Calculated properties

Calculations on hexagonal BaNiS3 (P63/mmc) with r²SCAN yield a volume of the unit cell (Z = 2) of 217.0 Å³ and a volume per atom of 21.70 Å³.
With GGA-PBEsol, we obtain for BaCaRuO4 (I4mm) a unit cell volume of 190.1 Å³ and a number of formula units Z of 2.
With PBEsol+U, we obtain for AuCoS2 (R-3m) a volume of the conventional unit cell (hexagonal axes) of 195.0 Å³ and a number of atoms in the cell of 12.
Calculations on YAlO2S (P4mm) with vdW-DF3-opt2 yield a unit cell volume (Z = 1) of 73.29 Å³.
With GGA-PBEsol, we obtain for monoclinic BaSrH2Br4 (Pm) a cell volume of 217.3 Å³ and a number of formula units Z of 1.
Calculations on tetragonal SnZnTe2 (I4/mcm) with PET-OMAD-S (machine-learned potential) yield a unit cell volume of 410.4 Å³ and a number of formula units Z of 4.
With r²SCAN, we obtain for orthorhombic Y3Cu2 (Cmmm) a unit-cell volume of 242.0 Å³ and a number of atoms in the cell of 10.
Calculations on triclinic Bi3SbS4Br4 (P1) with HSE06+D3(BJ) yield a cell volume (Z = 1) of 314.0 Å³ and a volume per atom of 26.17 Å³.
With SCAN+rVV10, we obtain for monoclinic Mg6ZnHgSe6Te2 (Cm) a volume of the conventional unit cell of 873.7 Å³, a number of formula units Z of 2 and a volume per atom of 27.30 Å³.
Calculations on monoclinic Mn2SiTeO7 (Cm) with PET-OMat-S (machine-learned potential) yield a unit cell volume (22 atoms) of 278.5 Å³ and a volume per atom of 12.66 Å³.
With r2SCAN+SOC, we obtain for trigonal YTlGeCl6 (P312) a cell volume (9 atoms) of 285.0 Å³.
With rev-vdW-DF2, we obtain for hexagonal Pb3SeTe2 (P-6m2) a unit cell volume of 207.0 Å³, a number of formula units Z of 1 and a volume per atom of 34.50 Å³.
Calculations on monoclinic gadolinium pyrosilicate (Gd2Si2O7) (C2/m) with GGA-PBEsol yield a unit cell volume (22 atoms) of 293.7 Å³.
With r²SCAN, we obtain for tetragonal AcNbO4 (I41/a) a cell volume (24 atoms) of 367.4 Å³ and a volume per atom of 15.31 Å³.
With OFR2, we obtain for tetragonal Cs5AuO2Se (P4/mmm) a unit-cell volume of 326.2 Å³ and a number of atoms in the cell of 9.
With r²SCAN, we obtain for Ti2TaC2 (R-3m) a unit cell volume (hexagonal axes) of 185.2 Å³ and a number of atoms in the cell of 15.
Calculations on orthorhombic Pb2Bi2O4S (Cmmm) with rev-vdW-DF2 yield a conventional cell volume of 393.1 Å³ and a number of atoms in the cell of 18.
With GGA-PBE, we obtain for ψ-Au3In2 a cell volume V (Z = 1) of 110.0 Å³.
Calculations on hexagonal Nb2BSb (P63/mmc) with r²SCAN yield a conventional cell volume (8 atoms) of 132.0 Å³.
With HSE, we obtain for cubic Sc6Ga2N (Fm-3m) a unit cell volume (36 atoms) of 679.3 Å³.
With GGA-PBEsol, we obtain for monoclinic PtPd5 (C2/m) a cell volume V (Z = 2) of 175.3 Å³.
Calculations on tetragonal lead hafnate (PbHfO3) (I4/m) with MACE-MPA-0 (machine-learned potential) yield a unit cell volume of 706.7 Å³ and a number of atoms in the cell of 40.
Calculations on HfTa4Fe (C2/m) with HSE (remark: doubtful) yield a conventional cell volume of 215.9 Å³ and a number of formula units Z of 2.
With PET-OMat-S (machine-learned potential), we obtain for Ni2SnS4 (Fd-3m) a unit cell volume of 1043 Å³ and a number of atoms in the cell of 56.